{"compound": "C5H4O2S3", "space_group": "P21/c", "method": "r2SCAN+rVV10", "energy separation ΔE to the next valence band [eV]": 0.00}
{"compound": "NdBi2O4I", "space_group": "P4/mmm", "system": "lead replacing bismuth", "method": "r2SCAN with HSE06 band edges", "remark": "4f levels left out", "E(-/0) - E_VBM [eV]": 0.38, "E_CBM - E(-/0) [eV]": 1.67}